According to DFT (PBEsol), Mg2Pt3Si (R-3m, no. 166) has a volume of the conventional unit cell (hexagonal axes) of 285.9 Å³ and a number of formula units Z of 3. According to PET-OMat-S (machine-learned potential), Sr4PtAu (P4/mmm) has a volume of the conventional unit cell of 215.6 Å³ and a number of formula units Z of 1. At the r2SCAN meta-GGA level, Fe6GaB2 (Immm, no. 71) shows a volume of the conventional unit cell (36 atoms) of 373.7 Å³. At the DFT (PBE) level, C40 vanadium digermanide (P6422, no. 181) shows a volume of the conventional unit cell of 133.6 Å³ and a number of atoms in the cell of 9. At the r2SCAN meta-GGA level, V2P (Pnma) shows a volume of the conventional unit cell (Z = 4) of 150.5 Å³. At the DFT (PBEsol) level, double perovskite Ba2ZnMoO6 shows a volume of the conventional unit cell of 524.6 Å³ and a number of formula units Z of 4. At the Stillinger-Weber (force field) level, Cd3ZnS3Se (R3m, no. 160) shows a volume of the conventional unit cell (hexagonal axes) of 582.1 Å³ and a number of formula units Z of 3. According to LAK, 4H-germanium has a volume of the conventional unit cell of 194.1 Å³ and a number of atoms in the cell of 8. According to rev-vdW-DF2, Pb2GeBr6 (P-31m, no. 162) has a volume of the conventional unit cell (Z = 1) of 302.3 Å³. At the DFT-LDA level, La2Pt3Cd3 (Amm2, no. 38) shows a volume of the conventional unit cell (16 atoms) of 343.5 Å³ and a volume per atom of 21.47 Å³. At the HSE06 hybrid DFT level, MnCoNiMg (F-43m, no. 216) (remark: doubtful) shows a volume of the conventional unit cell of 223.9 Å³ and a number of atoms in the cell of 16. According to revPBE, L12 FeNi3 (Pm-3m, no. 221) has a volume of the conventional unit cell (Z = 1) of 45.48 Å³. At the revPBE+D3(BJ) level, antiperovskite Ca3PbO (Pm-3m, no. 221) shows a volume of the conventional unit cell (5 atoms) of 111.9 Å³. At the DFT (PBEsol) level, Ni2CoSn (F-43m) shows a volume of the conventional unit cell of 199.2 Å³ and a number of atoms in the cell of 16. At the r2SCAN meta-GGA level, monoclinic NaSbS2 (C2/c) shows a volume of the conventional unit cell of 389.8 Å³ and a number of formula units Z of 4. According to r2SCAN meta-GGA, Li3Lu2Te4 (R-3m, no. 166) has a volume of the conventional unit cell (hexagonal axes, 27 atoms) of 698.5 Å³ and a volume per atom of 25.87 Å³. According to r²SCAN+D3(BJ), GeP (germanium monophosphide) (R-3m, no. 166) has a volume of the conventional unit cell (hexagonal axes) of 259.3 Å³ and a number of formula units Z of 6. At the DFT (PBE) level, Nb3Co4B7 (Cmcm, no. 63) shows a volume of the conventional unit cell (56 atoms) of 524.2 Å³ and a volume per atom of 9.360 Å³. According to MACE-MPA-0+D3(BJ) (machine-learned potential), AsF4 (P1, no. 1) has a volume of the conventional unit cell (10 atoms) of 160.7 Å³. At the r²SCAN+D3(BJ) level, SrHOBr (C2/m, no. 12) shows a volume of the conventional unit cell (Z = 4) of 325.3 Å³ and a volume per atom of 20.33 Å³. According to r²SCAN+rVV10, Ti3Sn4OsO16 (Pmmm, no. 47) has a volume of the conventional unit cell of 270.2 Å³ and a number of formula units Z of 1. According to PBE+D3(BJ), ordered InSe0.875S0.125 (P3m1, no. 156) has a volume of the conventional unit cell (16 atoms) of 463.1 Å³ and a volume per atom of 28.94 Å³. At the WC level, LaAgMg3In2 (P-4m2) shows a volume of the conventional unit cell (Z = 1) of 172.7 Å³. According to DFT (PBEsol), ScTiCo2Be18Si4 (I4/mcm, no. 140) has a volume of the conventional unit cell of 995.3 Å³, a number of atoms in the cell of 104 and a volume per atom of 9.570 Å³. According to r2SCAN meta-GGA, Th3Cd2C (P4132, no. 213) has a volume of the conventional unit cell of 585.1 Å³, a number of formula units Z of 4 and a volume per atom of 24.38 Å³. According to DFT (PBEsol), BaSrAu4 (P6/mmm) has a volume of the conventional unit cell (6 atoms) of 154.3 Å³. According to MACE-MPA-0 (machine-learned potential), InAl2As2Sb (Pm) has a volume of the conventional unit cell of 324.1 Å³ and a number of formula units Z of 2. At the PET-OMAD-S (machine-learned potential) level, Hf2ZrO6 (P-3m1, no. 164) shows a volume of the conventional unit cell (Z = 1) of 95.89 Å³. According to DFT (PBEsol), Zn3SSe2 (Imm2, no. 44) has a volume of the conventional unit cell (12 atoms) of 255.6 Å³ and a volume per atom of 21.30 Å³. At the HSE06+D3 level, ZnAsO2Cl (P21, no. 4) shows a volume of the conventional unit cell of 169.9 Å³ and a number of atoms in the cell of 10. At the r²SCANh level, low-temperature argyrodite Ag8SnSe6 (remark: it relaxed far from the starting structure) shows a volume of the conventional unit cell of 696.6 Å³ and a number of atoms in the cell of 30. At the MACE-MPA-0 (machine-learned potential) level, CoFe (P21/m, no. 11) shows a volume of the conventional unit cell (Z = 2) of 46.41 Å³.